| Crystal | Symmetry | System | Theory | Mean lattice thermal conductivity in grains of 50 nm at 300 K by the Boltzmann equation in r2SCAN, with one element's mass changed [W/(m K)] |
|---|---|---|---|---|
| Cd2Te3Zn | Imm2 | temperature: 300, grain: 50, mass of: Cd, mass: 200.6 | Boltzmann equation in r2SCAN, with Cd's mass set to 200.6 | 1.25 |